Calculated properties

| formula | space group | system | method | result |
|---|---|---|---|---|
| epsilon-Au₃In | - | - | DFT (PBEsol) | lowest optical phonon frequency at Γ (imaginary shown as negative) 44.71 cm^-1 |
| ordered Cs₀.₅K₀.₅Br | R-3m | under an applied pressure of 2 GPa | DFT (PBEsol) | lowest optical phonon frequency at Γ (imaginary shown as negative) 73.92 cm^-1 |
| TaNbTi2C3 | R3m | - | PET-MAD-S 1.6 (machine-learned potential) | lowest optical phonon frequency at Γ (imaginary shown as negative) 87.80 cm^-1 |
| TlAlCl2F4 | C2/m | - | PET-MAD-S 1.6 (machine-learned potential) | lowest optical phonon frequency at Γ (imaginary shown as negative) 88.69 cm^-1 |
| Ba₄BrI₄P | C2/m | biaxial ε∥ = -1.6%, (100) plane | DFT (PBEsol) | lowest optical phonon frequency at Γ (imaginary shown as negative) 15.35 cm^-1; mean clamped-ion dielectric constant 4.410; zero-frequency electronic refractive index (directional average) 2.100 |
| Mg5AgIn | P4/mmm | - | GAM | lowest optical phonon frequency at Γ (imaginary shown as negative) 73.51 cm^-1 |
| copper germanium sulfide | Imm2 | - | DFT (PBEsol) | lowest optical phonon frequency at Γ (imaginary shown as negative) 68.18 cm^-1 |
| B3P2Sb | Imm2 | - | DFT (PBEsol) | lowest optical phonon frequency at Γ (imaginary shown as negative) 170.9 cm^-1; average κL at 300 K 140.5 W/(m·K); Tr(κL)/3 at 300 K with zero isotopic mass variance 155.9 W/(m·K) |
| AuGaNi₂ | P4/mmm | biaxial ε∥ = +1.2%, (001) plane | PET-OMat-S (machine-learned potential) | lowest optical phonon frequency at Γ (imaginary shown as negative) 86.78 cm^-1 |
| ε-tetramanganese nitride | - | under an applied pressure of 3 GPa | HSE03 | lowest optical phonon frequency at Γ (imaginary shown as negative) 204.5 cm^-1 |
| CuIn₃Sr | I4mm | - | SevenNet-0 (machine-learned potential) | lowest optical phonon frequency at Γ (imaginary shown as negative) 38.66 cm^-1 |
| HfMgPtZn | F-43m | under an applied pressure of 10 GPa | optPBE-vdW | lowest optical phonon frequency at Γ (imaginary shown as negative) 113.9 cm^-1 |
| CoPtW | Imm2 | under uniaxial strain of -1% in the [010] direction | r2SCAN meta-GGA | lowest optical phonon frequency at Γ (imaginary shown as negative) 121.3 cm^-1 |
| AgNi₂Ru | R-3m | at the lattice parameters of CoNi₂Ag | PET-OMat-S (machine-learned potential) | lowest optical phonon frequency at Γ (imaginary shown as negative) 74.76 cm^-1 |
| CuGe₂PdSc | I-4m2 | biaxial ε∥ = -1.2%, (001) plane | r2SCAN meta-GGA | lowest optical phonon frequency at Γ (imaginary shown as negative) 99.59 cm^-1 |
| Ta2W2Al | I4/mmm | on the lattice of Ta2W2Cu | PET-OMat-S (machine-learned potential) | lowest optical phonon frequency at Γ (imaginary shown as negative) 99.12 cm^-1 |